Within r²SCAN, tetragonal BaMn2C2 [No. 139] is found to have a ⟨ε_2^inter⟩ (800–2500 nm) of 10.
Within r²SCAN, LaNi3Si2 [P63/mmc] is found to have a ⟨ε_2^inter⟩ (800–2500 nm) of 28.
Within r2SCAN+rVV10, SrAg3Bi2 [C2/m] is found to have a ⟨ε_2^inter⟩ (800–2500 nm) of 19.
HoAuIn [P-62m] was studied in r²SCAN, where its ⟨ε_2^inter⟩ (800–2500 nm) equals 27.
tetragonal LaRh2Ga2 [No. 129] was studied in r²SCAN, where its ⟨ε_2^inter⟩ (800–2500 nm) equals 40.
Na3PdAs3 [C2/m] was studied in r²SCAN, where its ⟨ε_2^inter⟩ (800–2500 nm) equals 12.
orthorhombic Ti6NiC4 [No. 63] was studied in r²SCAN, where its ⟨ε_2^inter⟩ (800–2500 nm) equals 38.
Zr4InAsN2 [P-6m2] was studied in r²SCAN, where its ⟨ε_2^inter⟩ (800–2500 nm) equals 34.
tetragonal ZrNb2Ga2 [No. 127] was studied in r²SCAN, where its ⟨ε_2^inter⟩ (800–2500 nm) equals 25.
orthorhombic Cu8Au4Ge [No. 25] was studied in r²SCAN, where its ⟨ε_2^inter⟩ (800–2500 nm) equals 54.
monoclinic YCu3V4O12 [No. 12] was studied in r2SCAN+U, where its ⟨ε_2^inter⟩ (800–2500 nm) equals 7.1.
tetragonal NbWPd [No. 129] was studied in r²SCAN, where its ⟨ε_2^inter⟩ (800–2500 nm) equals 33.